First-principles data

BaIn₂Sb₄ (Pnma) by r²SCAN → total spin moment per formula unit 0.00 μB
Be₃Ni₅ (P4/mmm) by GGA-PBEsol → total spin moment per formula unit 0.00 μB
CoCuO₂ (I2₁3) by r2SCAN+U → total spin moment per formula unit 0.00 μB
BeOsW (Ima2) by r²SCAN → total spin moment per formula unit 0.00 μB
MnO₆OsRb (P312) by r²SCAN → total spin moment per formula unit 0.00 μB
Co₄GeTi (P6̄m2) by GGA-PBEsol → total spin moment per formula unit 0.01 μB
Ti2GeO6 (Pnnm) by HSE → total spin moment per formula unit 0.00 μB
Pt₂Ti (Cmmm) by GGA-PBE → total spin moment per formula unit 0.5 μB
Mn₅Pt (Cmmm) by GGA-PBEsol → total spin moment per formula unit 0.00 μB
MnThO (P4/nmm) by r2SCAN+rVV10 → total spin moment per formula unit 0.00 μB
vacancy-ordered double perovskite Br₆Rb₂Sn (Fm3̄m) by r2SCAN+rVV10 → total spin moment per formula unit 0.00 μB
CoKNiTe₂ (I4̄m2) by r2SCAN+rVV10 → total spin moment per formula unit 0.00 μB
As₁₂Sn₃Sr₁₄ (R3) by r2SCAN+rVV10 → total spin moment per formula unit 0.00 μB
Cu₂K₄Te₅ (Imm2) by r²SCAN → total spin moment per formula unit 0.00 μB
Si₂VW (P4/nmm) by r²SCAN → total spin moment per formula unit 0.00 μB
C₂Ge₂Mn₃Th₂ (I4/mmm) by r²SCAN → total spin moment per formula unit 0.00 μB
HfS₈Sn₄Ta₃ (P6₃/mmc) by r2SCAN+rVV10 → total spin moment per formula unit 0.00 μB
AsLiNa₅ (P4/nmm) by GGA-PBE → total spin moment per formula unit 0.00 μB
BaOsTeO6 (P312) by r²SCAN → total spin moment per formula unit 0.00 μB
K₂Pt₃Se₆Sn (P3̄m1) by r²SCAN → total spin moment per formula unit 0.00 μB
FePtNi6 (P4/mmm) by GGA-PBEsol → total spin moment per formula unit 6.66 μB
Lu₄O₁₂RhSc₂ (P1) by r²SCAN (remark: another spin order may be lower) → total spin moment per formula unit 3.00 μB
Fe₂GaRu₃ (P3̄m1) by r²SCAN → total spin moment per formula unit 0.00 μB
FeO₆Sc₂Sr (R3̄) by WC (remark: another spin order may be lower) → total spin moment per formula unit 2.0 μB